First-principles data

Crystal; Symmetry; System; Theory; Remark; Result
clinopyroxene zinc metasilicate; #15; native O interstitial (Oᵢ); r2SCAN with HSE06 band edges; -; "zero phonon line (electron capture at charge -1) 2.54 eV; relaxation energy (electron capture at charge -1) 1.70 eV; mean phonon energy (electron capture at charge -1) 81 meV; lower bound on the Huang Rhys factor (electron capture at charge -1) 20.9; classical barrier to nonradiative capture (electron capture at charge -1) 0.11 eV"
m-hafnium oxide; -; Ag interstitial (Agᵢ); HSE06; further charges may be stable; "zero phonon line (electron capture at charge +2) 4.22 eV; relaxation energy (electron capture at charge +2) 1.47 eV; emission peak if radiative (electron capture at charge +2) 2.76 eV; emission width at 300 K (electron capture at charge +2) 0.77 eV"
rhombohedral Mg₃O₆W; #148; substitutional Al on the Mg site (AlMg); r2SCAN with HSE06 band edges; -; "zero phonon line (hole capture at charge 0) 3.92 eV; relaxation energy (hole capture at charge 0) 1.00 eV; mean phonon energy (hole capture at charge 0) 78 meV; lower bound on the Huang Rhys factor (hole capture at charge 0) 12.9; classical barrier to nonradiative capture (hole capture at charge 0) 2.12 eV; emission peak if radiative (hole capture at charge 0) 2.91 eV"
Y3GaS6; Cmc21; V on Ga's site; r2SCAN with HSE06 band edges; -; "zero phonon line (electron capture at charge +1) 2.00 eV; relaxation energy (electron capture at charge +1) 0.50 eV; mean phonon energy (electron capture at charge +1) 36 meV; lower bound on the Huang Rhys factor (electron capture at charge +1) 13.8; classical barrier to nonradiative capture (electron capture at charge +1) 1.12 eV; emission peak if radiative (electron capture at charge +1) 1.50 eV"
tetragonal KNaO₅SmTa; #129; substitutional N on the O site (NO), 2c lattice site at (0.25, 0.25, 0.96) in reduced coordinates; r2SCAN with HSE06 band edges; -; "zero phonon line (electron capture at charge 0) 3.21 eV; relaxation energy (electron capture at charge 0) 1.05 eV; mean phonon energy (electron capture at charge 0) 65 meV; lower bound on the Huang Rhys factor (electron capture at charge 0) 16.0; classical barrier to nonradiative capture (electron capture at charge 0) 1.12 eV; emission peak if radiative (electron capture at charge 0) 2.17 eV"
orthorhombic BaGa₂Se₄; #66; substitutional N on the Se site (NSe), Wyckoff 8l, x/a = 0.24, y/b = 0.91, z/c = 0; r2SCAN+rVV10 with HSE06 band edges; -; "zero phonon line (electron capture at charge 0) 1.92 eV; relaxation energy (electron capture at charge 0) 0.85 eV; mean phonon energy (electron capture at charge 0) 22 meV; lower bound on the Huang Rhys factor (electron capture at charge 0) 37.8; classical barrier to nonradiative capture (electron capture at charge 0) 0.34 eV; emission peak if radiative (electron capture at charge 0) 1.07 eV"
orthorhombic scandium oxychloride; #59; native Sc interstitial (Scᵢ); r2SCAN+rVV10 with HSE06 band edges; further charges may be stable; zero phonon line (hole capture at charge +2) 3.10 eV
rhombohedral barium hexafluorotitanate; #166; substitutional O on the F site (OF); r2SCAN with HSE06 band edges; -; "zero phonon line (hole capture at charge -1) 3.48 eV; relaxation energy (hole capture at charge -1) 1.80 eV; mean phonon energy (hole capture at charge -1) 70 meV; lower bound on the Huang Rhys factor (hole capture at charge -1) 25.9; classical barrier to nonradiative capture (hole capture at charge -1) 0.39 eV; emission peak if radiative (hole capture at charge -1) 1.68 eV"